Computed values

Within DFT (r2SCAN), the 193Ir Mössbauer spectrum of IrHfBa (#129) is found to have an isomer shift against Ir metal (Ir) of 2.81 mm/s.
A Si_Ga center in GaTeCl (#58) was studied in r2SCAN+rVV10 with HSE06 band edges, where its transition level above valence band (+1/0) equals 2.02 eV, its transition level below conduction band (+1/0) equals 1.00 eV, its transition level above valence band (0/-1) equals 2.33 eV and its transition level below conduction band (0/-1) equals 0.69 eV.